Simulation summary

[r²SCAN] Ag2Ca2Ge (space group C2/c, monoclinic): absorption of a small sphere in water (400 to 700 nm) = 21 μm²/μm³, absorption of a small sphere in water (700 to 1350 nm) = 4.2 μm²/μm³